First-principles data

1. InAl₄As₃Bi₂ (Imm2, #44): PET-OMAD-S (machine-learned potential) unit cell volume (Z = 2) 545.8 Å³
2. Li₂La₂Ge₃ (Cmcm, #63): r2SCAN+rVV10 unit cell volume 602.0 Å³, number of atoms in the cell 28
3. Co7Ag (Fmm2): PBEsol unit cell volume 356.0 Å³, number of atoms in the cell 32
4. SrLaAgS₃ (P2₁/m, #11): r2SCAN+rVV10 unit cell volume 285.2 Å³, number of atoms in the cell 12, volume per atom 23.77 Å³
5. L21 TaCo₂Al: WC volume of the conventional unit cell 205.8 Å³, number of formula units Z 4, volume per atom 12.86 Å³
6. Na₂PbO₃ (Immm, #71): r²SCAN unit-cell volume (12 atoms) 151.6 Å³, volume per atom 12.63 Å³
7. FeS (P6₃/mmc, #194): PBEsol unit cell volume 46.76 Å³, number of formula units Z 2, volume per atom 11.69 Å³
8. 1T-VTe₂: r2SCAN+D3(BJ) unit cell volume 76.81 Å³, number of formula units Z 1
9. Al₈P₃As₅ (R3m, #160): RPBE conventional cell volume (hexagonal axes) 1112 Å³, number of atoms in the cell 48
10. CaPt6B2 (P6/mmm): HSE06 cell volume 146.1 Å³, number of atoms in the cell 9
11. CdZnS₂ (R3m, #160): Stillinger-Weber (force field) cell volume (hexagonal axes) 265.9 Å³, number of atoms in the cell 12
12. L12 TiPd₃: MACE-MPA-0 (machine-learned potential) volume of the conventional unit cell 60.50 Å³, number of atoms in the cell 4
13. NaCl-type SrO: PBEsol cell volume 135.3 Å³, number of formula units Z 4
14. Zn₃Hg₂S₄Te (Imm2, #44): r²SCAN volume of the conventional unit cell 473.0 Å³, number of formula units Z 2
15. InSiTe3 (P-31m): HSE06+D3 cell volume 290.6 Å³, number of atoms in the cell 10
16. C₁₂H₈ClFN₄O₇ (P1̄, #2): r2SCAN+rVV10 unit cell volume 678.5 Å³, number of formula units Z 2